CuNaO2 [R-3m]
functional: r²SCAN+U
net magnetization per magnetic atom after relaxation of the spin directions: 0.00 Bohr magnetons

BaFe2O4 [Cmc21]
functional: r²SCAN+U
net magnetization per magnetic atom after relaxation of the spin directions: 0.00 Bohr magnetons